Computed values

cesium hexaiodostannate double perovskite by PET-OMat-S (machine-learned potential) -> volume of the conventional unit cell 1755 Å³, number of atoms in the cell 36, volume per atom 48.76 Å³
YTh3N5 (Cmcm) by DFT (PBEsol) -> cell volume (Z = 4) 583.2 Å³
Hf₂Ta₃C₅ (#71) by DFT (PBEsol) -> cell volume 228.0 Å³, number of atoms in the cell 20
Ba₄LaTiNb₃O₁₅ (#156) by r2SCAN meta-GGA -> conventional cell volume (Z = 1) 333.4 Å³
K₃Ca(HPO₄)(PO₄) (#8) by HSE06+D3 -> unit cell volume 406.2 Å³, number of atoms in the cell 30
HfZrN (#10) by r2SCAN meta-GGA -> unit cell volume (6 atoms) 95.65 Å³
ZrAgGa₂ (#123) by DFT (PBEsol) -> volume of the conventional unit cell (Z = 1) 68.35 Å³
SrCaSc₂O₅ (#11) by r2SCAN meta-GGA -> unit cell volume 927.4 Å³, number of formula units Z 8
Zr₆Ge₂N (#162) by HSE06 hybrid DFT -> unit cell volume (9 atoms) 182.9 Å³
TiNbGe₂Si₂ (#22) by DFT (PBEsol) -> cell volume V (24 atoms) 357.2 Å³
Sr₂Ag₂ZrSe₄S (#8) by r2SCAN meta-GGA -> unit cell volume (Z = 2) 498.6 Å³
LaRhGe₃ (#107) by DFT (PBEsol) -> volume of the conventional unit cell 193.8 Å³, number of atoms in the cell 10, volume per atom 19.38 Å³
Sc3WN5 (P-1) by r2SCAN meta-GGA -> unit cell volume (18 atoms) 217.8 Å³
trigonal barium disilicide by HSE06 hybrid DFT -> cell volume (3 atoms) 75.79 Å³
Sr2SiO4 (I4/mmm) by DFT (PBEsol) -> cell volume V (14 atoms) 167.0 Å³
BaLa₂O₄ (#227) by MACE-MPA-0 (machine-learned potential) -> volume of the conventional unit cell (Z = 8) 1174 Å³, volume per atom 20.97 Å³
NaTaN₂ (#166) by SCAN -> volume of the unit cell (hexagonal axes) 141.1 Å³, number of atoms in the cell 12
Rb₃CuF₅ (#127) by r2SCAN+U -> volume of the unit cell (Z = 2) 342.7 Å³
Sr₂Pt₂Si₅Ge (#38) by HSEsol -> cell volume V 366.1 Å³, number of formula units Z 2, volume per atom 18.31 Å³
B2 CuZn by vdW-DF2 -> unit-cell volume (Z = 1) 28.92 Å³, volume per atom 14.46 Å³
KCu₂Se₂ (#139) by r2SCAN+rVV10 -> cell volume V (10 atoms) 208.9 Å³
Fe₅Ni₇ (#65) by EAM (force field) -> cell volume (Z = 2) 269.0 Å³
HfTiTl₄Al₆ (#38) by r2SCAN meta-GGA -> unit cell volume (24 atoms) 495.6 Å³, volume per atom 20.65 Å³
Ti₂Ta₅Mn (#224) by r2SCAN meta-GGA -> conventional cell volume (16 atoms) 275.8 Å³, volume per atom 17.24 Å³
Cs₂MgI₃Br (#71) by DFT (PBEsol) -> cell volume (14 atoms) 584.3 Å³
Mn₃Co₄Pt (#115) by PET-OMat-S (machine-learned potential) -> volume of the conventional unit cell 94.79 Å³, number of formula units Z 1
Cu₂MgSiSe₃S (#8) by r2SCAN+rVV10 -> cell volume (16 atoms) 332.5 Å³
Cd₇Sn₃ (#12) by HSE06 hybrid DFT -> cell volume V 481.1 Å³, number of atoms in the cell 20
ordered Zr₀.₆Ti₀.₄N (#71) by DFT (PBEsol) -> cell volume 216.9 Å³, number of atoms in the cell 20
SrHOCl (P63mc) by DFT (PBEsol) -> unit cell volume 144.8 Å³, number of atoms in the cell 8, volume per atom 18.10 Å³
NbW₇ (#123) by GFN1-xTB (tight binding) -> volume of the conventional unit cell (8 atoms) 133.8 Å³
HfNi₄Hg (#216) by HSE06 hybrid DFT -> unit cell volume 317.2 Å³, number of atoms in the cell 24